First-principles data

[DFT-LDA] Ba2ScLiO4 (#123): unit cell volume = 128.8 Å³, number of formula units Z = 1
[DFT (PBEsol)] Hg2Mg5S4Se3 (#160): unit cell volume (hexagonal axes, 42 atoms) = 1045 Å³
[r2SCAN meta-GGA] Ga3Al10O17 (#2): unit cell volume (Z = 2) = 629.4 Å³
[r2SCAN meta-GGA] Ta3V2Ir5Ge5 (#119): unit cell volume (Z = 2) = 516.9 Å³